Within DFT-r2SCAN, CaSc2Ni (Cmcm) (remark: the magnetic order is undecided) is found to have a magnetic moment per formula unit of 0.07 μB. Within r²SCAN0, Rb2TlScF6 (rubidium thallium scandium fluoride) (F-43m) is found to have a magnetic moment of 0.00 μB per formula unit. Within DFT (LDA), Mn3Ni3SbP2 (P-6) (remark: another spin order may be lower) is found to have a net moment of 8.00 μB/formula unit. Sb3AsI12Br8Cl24 (P-1) was studied in rev-vdW-DF2, where its net magnetic moment per f.u. equals 0.00 Bohr magnetons. Within HSE03, MgMn2S4 (magnesium manganese sulfide) (Fd-3m) (remark: doubtful: the run may have ended in a false, metastable or unconverged electronic or spin state; another spin order may be lower) is found to have a magnetic moment of 4.00 μB per formula unit. Ca5Bi6O8Cl12 (Immm) was studied in DFT-HSE06, where its total spin moment equals 0.00 μB/formula unit. FeNi7 intermetallic (Fm-3m) was studied in PBEsol+SOC, where its magnetic moment equals 6.96 μB per formula unit. Within WC, Pd3Ni5 intermetallic (P4/mmm) is found to have a total spin moment of 4.34 μB per formula unit. rhombohedral BiFeO3 (R3c) was studied in r²SCAN+U+rVV10, where its net moment per formula unit equals 0.00 μB. CsCaMnO3 (Cmce) was studied in DFT-r2SCAN (remark: another spin order may be lower), where its net magnetic moment per f.u. equals 4.00 Bohr magnetons. RuIrCo intermetallic (P3m1) was studied in BEEF-vdW (remark: another spin order may be lower), where its magnetic moment per formula unit equals 1.80 μB. YSiI (P-3m1) was studied in r²SCAN+rVV10, where its net magnetic moment equals 0.00 μB per formula unit. Ti2Sb3S4 (P-1) was studied in r²SCAN+D3, where its total spin moment equals 0.00 μB per formula unit. CaMgS2 (calcium magnesium sulfide) (R-3m) was studied in r²SCAN+rVV10, where its net magnetic moment equals 0.00 μB per formula unit. Within r²SCAN+rVV10, FeRh2In intermetallic (P4/mmm) (remark: other calculations of this phase find no net moment) is found to have a magnetic moment per formula unit of 4.69 μB. Ce2Os3Si (cerium osmium silicide) (R-3m) was studied in DFT-r2SCAN, where its magnetic moment equals 0.00 μB/formula unit. PtGe2 (platinum germanide) (Fm-3m) was studied in DFT-PBEsol, where its magnetic moment equals 0.00 μB per formula unit. Na2RuTaO6 (sodium ruthenium tantalum oxide) (R-3) was studied in DFT-r2SCAN, where its magnetic moment equals 0.00 μB per formula unit. Within r²SCAN+rVV10, W7Co intermetallic (C2/m) (remark: not the ground state) is found to have a total magnetic moment per formula unit of 2.24 μB. Ag2CdVS2Te2 (Fmm2) was studied in DFT-r2SCAN (remark: another spin order may be lower), where its net moment per formula unit equals 1.11 μB. Within PBE+D3, TmNi2B2C (I4/mmm) (remark: 4f moments left out) is found to have a net moment per formula unit of 0.00 μB. Within TM, UAu2Al2 intermetallic (Cmme) (remark: not the ground state) is found to have a M_tot of 2.55 μB per formula unit. Within r²SCAN+U+rVV10, CrSi4O11 (P21) is found to have a total magnetic moment per formula unit of 0.00 μB. Hg5Al2Te8 (mercury aluminum telluride) (I-4m2) was studied in DFT-r2SCAN, where its net moment per formula unit equals 0.00 μB. LiLa2AgTe4 (lithium lanthanum silver telluride) (P-4) was studied in r²SCAN+rVV10, where its magnetic moment equals 0.00 μB/formula unit. Fe3V2P6O24Te (P1) was studied in r²SCAN+U, where its magnetic moment equals 0.00 μB per formula unit. Within DFT-r2SCAN, Y3Cu4Ge4 (yttrium copper germanide) (Immm) is found to have a total spin moment of 0.00 μB per formula unit. LiCu2Zn2 intermetallic (I4/mmm) was studied in DFT-r2SCAN, where its net magnetic moment per f.u. equals 0.00 Bohr magnetons. NiGa3O3 (Pm) was studied in DFT-r2SCAN, where its magnetic moment equals 0.00 μB/formula unit. Within r²SCAN+rVV10, Sr6Ge5N2 (Pmmn) is found to have a magnetic moment of 0.00 μB per formula unit. Within DFT-r2SCAN, TiTa2N4 (R-3m) is found to have a magnetic moment of 0.00 μB/formula unit. Within DFT-r2SCAN, CuHf4S8 (copper hafnium sulfide) (Pmma) is found to have a magnetic moment of 0.00 μB/formula unit.